DFT results

B$_{2}$NP (space group R3m, rhombohedral) by GFN1-xTB (tight binding) => lowest optical-branch frequency at the BZ center (negative for an imaginary mode) 175.4 cm⁻¹